DFT results

PrNiSb2 in P4/nmm / r2SCAN meta-GGA / number of electrons in occupied 5p states per Sb atom: 3.5 / occupied Sb 5p band center relative to the Fermi level: -3.11 eV
nickel selenate in Pmn21 / r2SCAN+U / number of electrons in occupied 3d states per Ni atom: 8.2 / occupied Ni 3d band center relative to the valence band maximum: -2.42 eV / number of electrons in occupied 4p states per Se atom: 1.4 / occupied Se 4p band center relative to the valence band maximum: -5.73 eV / number of electrons in occupied 2p states per O atom: 4.9 / occupied O 2p band center relative to the valence band maximum: -2.70 eV
NH4V3O7 in P-1 / r2SCAN+U+rVV10 / number of electrons in occupied 2p states per N atom: 4.2 / occupied N 2p band center relative to the valence band maximum: -8.83 eV / number of electrons in occupied 1s states per H atom: 0.4 / occupied H 1s band center relative to the valence band maximum: -8.85 eV / number of electrons in occupied 3d states per V atom: 3.0 / occupied V 3d band center relative to the valence band maximum: -4.30 eV
MgZnPbAs2 in P3m1 / r2SCAN meta-GGA / number of electrons in occupied 3d states per Zn atom: 10 / occupied Zn 3d band center relative to the valence band maximum: -7.68 eV / number of electrons in occupied 6s states per Pb atom: 1.9 / occupied Pb 6s band center relative to the valence band maximum: -8.19 eV / number of electrons in occupied 6p states per Pb atom: 1.7 / number of electrons in occupied 4s states per As atom: 1.8
K3CeNp2S6 in C2/m / r2SCAN+rVV10 / number of electrons in occupied 3p states per K atom: 6.0 / occupied K 3p band center relative to the valence band maximum: -14.64 eV / number of electrons in occupied 5d states per Ce atom: 1.7 / number of electrons in occupied 4f states per Ce atom: 1.2 / occupied Ce 4f band center relative to the valence band maximum: -0.25 eV / number of electrons in occupied 6d states per Np atom: 1.9
Au8Sn2Si in C2/m / r2SCAN meta-GGA / number of electrons in occupied 5d states per Au atom: 9.7 / occupied Au 5d band center relative to the Fermi level: -4.80 eV / number of electrons in occupied 5s states per Sn atom: 1.7 / occupied Sn 5s band center relative to the Fermi level: -7.12 eV / number of electrons in occupied 5p states per Sn atom: 2.7 / occupied Sn 5p band center relative to the Fermi level: -3.84 eV
Y6PSe3S2 in C2/m / r2SCAN meta-GGA / number of electrons in occupied 4d states per Y atom: 2.1 / number of electrons in occupied 3p states per P atom: 3.9 / occupied P 3p band center relative to the Fermi level: -3.73 eV / number of electrons in occupied 4p states per Se atom: 4.7 / occupied Se 4p band center relative to the Fermi level: -4.87 eV / number of electrons in occupied 3p states per S atom: 4.6
ScGaTe2 in R-3m / r2SCAN+rVV10 / number of electrons in occupied 3d states per Sc atom: 1.7 / occupied Sc 3d band center relative to the Fermi level: -3.10 eV / number of electrons in occupied 4s states per Ga atom: 1.8 / occupied Ga 4s band center relative to the Fermi level: -4.93 eV / number of electrons in occupied 4p states per Ga atom: 1.3 / number of electrons in occupied 5s states per Te atom: 1.7
BiSc3N2 in P63/mmc / r2SCAN meta-GGA / number of electrons in occupied 6s states per Bi atom: 1.7 / occupied Bi 6s band center relative to the Fermi level: -11.95 eV / number of electrons in occupied 6p states per Bi atom: 3.4 / occupied Bi 6p band center relative to the Fermi level: -3.74 eV / number of electrons in occupied 3d states per Sc atom: 1.6 / occupied Sc 3d band center relative to the Fermi level: -3.26 eV
SrPuIrO6 in P-31c / r2SCAN+U / number of electrons in occupied 2p states per O atom: 4.8 / occupied O 2p band center relative to the valence band maximum: -3.42 eV
Ca5PtAg4 in P4/mmm / r2SCAN meta-GGA / number of electrons in occupied 5d states per Pt atom: 9.5 / occupied Pt 5d band center relative to the Fermi level: -2.85 eV / number of electrons in occupied 4d states per Ag atom: 9.9 / occupied Ag 4d band center relative to the Fermi level: -5.09 eV
sodium aluminum sulfate in C2/m / r2SCAN meta-GGA / number of electrons in occupied 3p states per Al atom: 0.8 / occupied Al 3p band center relative to the valence band maximum: -7.13 eV / number of electrons in occupied 3p states per S atom: 1.2 / occupied S 3p band center relative to the valence band maximum: -6.56 eV / number of electrons in occupied 2p states per O atom: 4.9 / occupied O 2p band center relative to the valence band maximum: -3.20 eV
Rb3AgHg2Cl8 in P-3m1 / r2SCAN+rVV10 / number of electrons in occupied 3p states per Cl atom: 5.7 / occupied Cl 3p band center relative to the valence band maximum: -2.23 eV
lutetium iodide in R-3 / r2SCAN+rVV10 / number of electrons in occupied 5d states per Lu atom: 1.9 / number of electrons in occupied 4f states per Lu atom: 14 / occupied Lu 4f band center relative to the valence band maximum: -4.35 eV / number of electrons in occupied 5p states per I atom: 5.3 / occupied I 5p band center relative to the valence band maximum: -1.53 eV
Cs2UI4Cl2 in C2/m / r2SCAN+U / number of electrons in occupied 5p states per Cs atom: 6.0 / occupied Cs 5p band center relative to the valence band maximum: -7.60 eV / number of electrons in occupied 6d states per U atom: 2.3 / number of electrons in occupied 5f states per U atom: 2.8 / occupied U 5f band center relative to the valence band maximum: -0.84 eV / number of electrons in occupied 5p states per I atom: 5.4
CrVO4-type TiPO4 in Cmcm / r2SCAN+U / number of electrons in occupied 3d states per Ti atom: 2.1 / occupied Ti 3d band center relative to the valence band maximum: -2.89 eV / number of electrons in occupied 3p states per P atom: 1.0 / occupied P 3p band center relative to the valence band maximum: -7.14 eV / number of electrons in occupied 2p states per O atom: 5.0 / occupied O 2p band center relative to the valence band maximum: -4.83 eV
Hf4NiGa in I422 / r2SCAN meta-GGA / number of electrons in occupied 4p states per Ga atom: 2.6 / occupied Ga 4p band center relative to the Fermi level: -2.73 eV
RaSr3Zr4O12 in Amm2 / r2SCAN meta-GGA / number of electrons in occupied 4d states per Zr atom: 1.8 / occupied Zr 4d band center relative to the valence band maximum: -2.64 eV / number of electrons in occupied 2p states per O atom: 5.1 / occupied O 2p band center relative to the valence band maximum: -1.57 eV
σ-phase V2Co / r2SCAN meta-GGA / number of electrons in occupied 3d states per V atom: 4.0 / occupied V 3d band center relative to the Fermi level: -1.85 eV / number of electrons in occupied 3d states per Co atom: 7.8 / occupied Co 3d band center relative to the Fermi level: -2.44 eV
Tl5PuSe4 in C2/m / r2SCAN+rVV10 / number of electrons in occupied 4p states per Se atom: 4.5 / occupied Se 4p band center relative to the valence band maximum: -2.30 eV
YZn4Ga3 in P4/mmm / r2SCAN meta-GGA / number of electrons in occupied 4d states per Y atom: 2.2 / occupied Y 4d band center relative to the Fermi level: -2.46 eV / number of electrons in occupied 3d states per Zn atom: 9.9 / occupied Zn 3d band center relative to the Fermi level: -7.73 eV / number of electrons in occupied 4s states per Ga atom: 1.4 / occupied Ga 4s band center relative to the Fermi level: -7.12 eV
CaPdGa4 in Cmcm / r2SCAN meta-GGA / number of electrons in occupied 4d states per Pd atom: 9.3 / occupied Pd 4d band center relative to the Fermi level: -3.88 eV / number of electrons in occupied 4s states per Ga atom: 1.2 / occupied Ga 4s band center relative to the Fermi level: -6.10 eV / number of electrons in occupied 4p states per Ga atom: 2.2 / occupied Ga 4p band center relative to the Fermi level: -3.23 eV
Co2Sb3Te in Pm / r2SCAN meta-GGA / number of electrons in occupied 5s states per Te atom: 1.8 / occupied Te 5s band center relative to the Fermi level: -11.91 eV / number of electrons in occupied 5p states per Te atom: 4.1 / occupied Te 5p band center relative to the Fermi level: -3.76 eV
Cs3HgCd2Br9 in P-3m1 / r2SCAN+rVV10 / number of electrons in occupied 4p states per Br atom: 5.7 / occupied Br 4p band center relative to the valence band maximum: -1.40 eV